1. TiB₂ contact to diamond(111): DFT (r2SCAN) interfacial energy σ 3.95 J/m²
2. CoGa₃ contact to 3C-SiC(110): DFT (r2SCAN) interfacial energy σ 2.16 J/m²
3. Re on AlGaN2(10-10): DFT (r2SCAN) interfacial energy σ 2.68 J/m²
4. HfGe₂ contact to CdTe(110): DFT (r2SCAN) interfacial energy σ 0.57 J/m²
5. VNi3 on AlGaAs2(110): DFT (r2SCAN) interfacial energy σ 0.94 J/m²
6. TiSi2 on InAlAs2(110): DFT (r2SCAN) interfacial energy σ 1.41 J/m²
7. ScAu on diamond(001): DFT (r2SCAN) interfacial energy σ 2.44 J/m²
8. Ru₂Si contact to Si(100), with B segregated at the interface: DFT (r2SCAN) interfacial energy σ 0.10 J/m²